Simulation summary

We ran r2SCAN on Zr3Pd2CuZn3 (space group P-62m) and found that its width of the photon-energy range with hyperbolic dispersion is 0.00 eV and its avg. Im ε_inter for λ from 800 to 2500 nm is 37.
When ScAgAu4 (space group C2/m) is calculated with r2SCAN, the EFG Vzz (Sc) is -1.36 ×10²¹ V/m², the quadrupole asymmetry parameter for scandium is 0.66, the absolute value of the nuclear quadrupole coupling constant of scandium is 7.22 MHz, the highest Sc NQR frequency is 1.48 MHz and the EFG Vzz (Ag) is 0.65 ×10²¹ V/m².
When MgSnC2N4 (space group R-3m) is calculated with mBEEF, the volume is 13 Å³ per atom.
When Sr3CaMn2O8 (space group P4mm) is calculated with r2SCAN+U, the one-dimensional rms displacement of Sr atoms at 298 K is 0.067 Å, the one-dimensional rms displacement of Ca atoms at 298 K is 0.090 Å, the one-dimensional rms displacement of Mn atoms at 298 K is 0.052 Å and the one-dimensional rms displacement of O atoms at 298 K is 0.086 Å.
When CsKBr2 (space group R-3m) (2 GPa) is calculated with HSE06, the wavenumber of the lowest-lying optical phonon at the Brillouin zone centre (negative if imaginary) is 71.11 cm⁻¹.
We ran r2SCAN on Au6Al2Sn (space group C2/m) and found that its unscreened free-electron (Drude) plasma energy is 6.51 eV, its smallest principal value of unscreened ħω_p is 5.12 eV, its plasmonic figure of merit −ε′/ε″ at 633 nm is 1.1, its solar absorptivity of the opaque material is 24 %, its T_lum (film thickness 10 nm) is 24 % and its width of the photon-energy range with hyperbolic dispersion is 0.00 eV.
When CaGeO (space group P4/nmm) (same cell size and shape as CaGeN) is calculated with HSE06, the computed Eg is 0.0 eV.
We ran HSE06 on wolframite-type NiMoO4 (space group P2/c) (-1% biaxial strain in the (001) plane) (remark: not the ground state) and found that its unit-cell parameter a is 4.557 Å, its cell length b is 5.632 Å, its c-axis length is 4.885 Å, its theoretical density is 5.791 g cm⁻³, its average nearest-neighbor distance is 1.846 Å and its shortest bond length from Mo to its first coordination sphere is 1.767 Å.
When LaYInAl (space group P4mm) is calculated with r2SCAN, the G is 27.9 GPa, the tensile modulus is 72.0 GPa, the Poisson's ratio ν is 0.29, the theoretical density is 5.66 g cm⁻³, the bulk modulus B is 56.9 GPa and the universal elastic anisotropy index is 3.3.
We ran r2SCAN on the (0 0 1) CoNi5 surface (space group C2/m) (terminated by half a layer of Ni, with Ni, Ni and Co beneath) and found that its displacement of surface nickel atoms away from the middle of the slab is -0.13 Å.
When Sn5SSe3Te (space group R3m) (same cell size and shape as Ge5SSe3Te) is calculated with HSE06, the computed Eg is 0.0 eV.
We ran r2SCAN on Sc2FeCu (space group P4/mmm) and found that its DOS(EF) is 0.98 per eV per atom.
We ran rev-vdW-DF2 on Ac2SiI2 (space group C2/m) and found that its volume is 41 Å³ per atom.
We ran r2SCAN on Zr5Ru3 (space group P4/mmm) (on the lattice of Ti5Ru3) and found that its wavenumber of the lowest-lying optical phonon at the Brillouin zone centre (negative if imaginary) is 87.17 cm⁻¹.
When La3PdPt2Pb3 (space group P-62m) is calculated with r2SCAN, the EFG Vzz (La) is -3.50 ×10²¹ V/m², the quadrupole asymmetry parameter for lanthanum is 0.92, the absolute value of the nuclear quadrupole coupling constant of lanthanum is 17.4 MHz, the highest La NQR frequency is 3.40 MHz and the quadrupole asymmetry parameter for palladium is 0.00.
We ran r2SCAN+rVV10 on C13H13N3OS (space group P2_1) and found that its mean Bader effective charge QB of C is 0.15 e, its mean Bader effective charge QB of H is 0.17 e, its mean Bader effective charge QB of O is -1.22 e, its mean Bader effective charge QB of N is -0.99 e and its mean Bader effective charge QB of S is -0.05 e.
When cubic Mo3Ga(111) on top of trigonal TiS2(0001) is calculated with r2SCAN+rVV10 with HSE06 band edges (remark: this method failed a lab check: a barrier's change between two metals on one substrate), the electron injection barrier is 0.247 eV and the hole injection barrier is 0.367 eV.
When F-43m SiGe(110) on F-43m ScPtSb(110) is calculated with r2SCAN+rVV10, the work of separation W_sep is 1.89 J m-2, the shortest nearest-neighbour distance across the interface is 2.36 Å and the interface dipole potential is 0.821 eV.
We ran r2SCAN on Ce2CdZnAs2O2 (space group P-4m2) and found that its ΔE_hull is 18 meV atom⁻¹, its cohesive energy (E_coh) is 4.71 eV per atom and its theoretical density is 6.82 g cm⁻³.
We ran r2SCAN on monazite-type strontium chromate and found that its G is 28.7 GPa, its tensile modulus is 74.4 GPa, its Poisson's ratio ν is 0.30, its theoretical density is 3.94 g cm⁻³, its bulk modulus B is 60.6 GPa and its universal elastic anisotropy index is 1.1. As measured, SrCrO4 (P21/c) has a density of 3.84 g/cm³ (monoclinic).
When Ca2ZrO3 (space group C2/m) is calculated with r2SCAN, the net magnetization is 0.0 Bohr magnetons per atom.
We ran r2SCAN on LaFe4B (space group P6/mmm) and found that its La 5d PDOS per atom integrated over occupied states is 2.5, its normalized first moment of the occupied La 5d projected density of states about EF is -2.75 eV, its La 4f PDOS per atom integrated over occupied states is 0.2, its normalized first moment of the occupied La 4f projected density of states about EF is -1.96 eV, its Fe 3d PDOS per atom integrated over occupied states is 6.7 and its normalized first moment of the occupied Fe 3d projected density of states about EF is -2.60 eV.
When YbZr4S8 (space group R-3m) is calculated with r2SCAN, the average QTAIM atomic volume of Yb is 15.2 Å3, the average QTAIM atomic volume of Zr is 12.8 Å3 and the average QTAIM atomic volume of S is 28.6 Å3.
When SnGe2Si5 (space group Pmm2) is calculated with r2SCAN (remark: without LO-TO splitting), the top zone-centre optical mode is 468 cm⁻¹.
When BaCaNb2O6 (space group P4/mmm) is calculated with MS2, the density of states within about 0.2 eV of the Fermi energy is 0.253 states/eV per atom.
When Bi7Ta3O18 (space group P1) is calculated with r2SCAN (remark: signs depend on the cell's orientation), the EO coefficient r13 is -0.51 pm/V, the EO coefficient r53 is -0.51 pm/V, the EO coefficient r52 is 0.45 pm/V, the EO coefficient r21 is -0.20 pm/V, the EO coefficient r51 is 0.12 pm/V and the EO coefficient r32 is -0.08 pm/V.
When neodymium oxybromide (space group P4/nmm) is calculated with r2SCAN, the valence-band hole effective mass within the ab plane is 2.1 m₀ and the mh* (∥ c) is 1.7 m₀.
When tetragonal TaP(001) grown on fcc Cu(100), fit 3 is calculated with r2SCAN+rVV10, the shortest nearest-neighbour distance across the interface is 2.42 Å.
We ran r2SCAN on HgZn3S2Te2 (space group P3m1) and found that its wavenumber of the lowest-lying optical phonon at the Brillouin zone centre (negative if imaginary) is 18.41 cm⁻¹.
When O incorporated on the N sublattice neighboring the N vacancy (O_N–V_N) in wurtzite gallium nitride (space group P6_3mc) is calculated with HSE06 (remark: shallow levels aren't counted), the highest stable q is 4 e and the q_min (most negative stable charge) is 0 e.
When Rb2ScNpSe4 (space group P2/m) is calculated with r2SCAN+rVV10, the absolute local spin moment on Np including SOC is 3.54 μB.
We ran r2SCAN+rVV10 on MnSn2Te3 (space group Pnma) and found that its effective mass of electrons along the crystallographic c axis is 1.0 m₀, its conduction-band effective mass along a is 1.2 m₀ and its electron m* (∥ b) is 1.3 m₀.